Simulation summary

At the r2SCAN meta-GGA level, Zr₃Co₃Tl in Cmcm, #63 shows a cell volume V (Z = 4) of 487.2 Å³.
At the PET-OMat-S+D3(BJ) (machine-learned potential) level, KHI2 in R-3m shows a cell volume V (hexagonal axes, Z = 3) of 534.0 Å³ and a volume per atom of 44.50 Å³.
At the r2SCAN+rVV10 level, Rb2O2·2H2O in Immm shows a cell volume V (Z = 2) of 240.0 Å³ and a volume per atom of 12.00 Å³.
At the r2SCAN+D3(BJ) level, Bi₄STeSe₄ in Cm, #8 shows a cell volume V of 592.7 Å³ and a number of formula units Z of 2.
According to DFT (PBEsol), Ga₃Al₄P₆Sb in R3m, #160 has a cell volume V (hexagonal axes) of 896.5 Å³ and a number of formula units Z of 3.
According to r2SCAN meta-GGA, GaTi₂SiN₅ in P4/nmm, #129 has a cell volume V (18 atoms) of 189.9 Å³ and a volume per atom of 10.55 Å³.
According to revTPSS, TiCrIn₅ in Cmmm, #65 has a cell volume V (Z = 4) of 576.2 Å³.
At the r2SCAN+rVV10 level, Ba₂OsH₆ in Fm-3m, #225 shows a cell volume V of 513.7 Å³ and a number of formula units Z of 4.
At the r2SCAN+rVV10 level, Tl₃TbBi₂Se₆ in C2/m, #12 shows a cell volume V of 702.2 Å³, a number of atoms in the cell of 24 and a volume per atom of 29.26 Å³.
At the MACE-MPA-0 (machine-learned potential) level, YPtAs in P-6m2, #187 shows a cell volume V of 61.71 Å³ and a number of formula units Z of 1.
According to r2SCAN+D3(BJ)-ATM, Sc₄CSeS₂ in F222, #22 has a cell volume V of 548.7 Å³, a number of formula units Z of 4 and a volume per atom of 17.15 Å³.
At the DFT (PBEsol) level, ZrPdAg₂ in I4/mmm, #139 shows a cell volume V of 136.2 Å³, a number of atoms in the cell of 8 and a volume per atom of 17.03 Å³.
At the r2SCAN+rVV10 level, Rb₂Tl₇Cl₉ in Amm2, #38 shows a cell volume V (Z = 2) of 1291 Å³ and a volume per atom of 35.86 Å³.
According to r2SCAN+SOC, V₆C₃N₂ in C2/m, #12 has a cell volume V (Z = 2) of 209.2 Å³.
According to r2SCAN meta-GGA, Nb₂RuPt in P4/mmm, #123 has a cell volume V (Z = 1) of 64.06 Å³.
At the HSE06 hybrid DFT level, Hf₄N in Pm-3m, #221 shows a cell volume V of 91.57 Å³, a number of atoms in the cell of 5 and a volume per atom of 18.31 Å³.